According to r²SCAN+D4, monoclinic HgAgBr3(001) in P2_1/m has a surface energy of 0.18 J/m2.

At the DFT (r2SCAN) level, normal spinel TiMg2O4(110) (a half-occupied layer of MgO2 termination above MgTiO2) shows a surface energy of 1.90 J/m2.

At the r²SCAN+U+rVV10 level, triclinic CuY3O6(1-10) in P-1 shows a surface energy of 1.14 J/m2.

According to DFT (r2SCAN), the (001) surface of LaFe5P3 in P4mm has a surface energy of 1.03 J/m2.

According to DFT (r2SCAN), the (102) surface of tetragonal WO3 in P4/ncc (ending in O over O and W) has a surface energy of 0.52 J/m2.

According to BEEF-vdW, orthorhombic AlGa2PtLa(100) in Imm2 (12.8 Å film) (remark: doubtful: it includes the strain energy of another functional's geometry) has a surface energy of 1.18 J/m2.

At the r²SCAN+rVV10 level, monoclinic NbZrO4(20-1) in C2/m shows a surface energy of 1.11 J/m2.

At the DFT (r2SCAN) level, the (011) surface of CaSe2O5 in Pbca (ending in half a plane of O over half a plane of O and Se) shows a surface energy of 0.48 J/m2.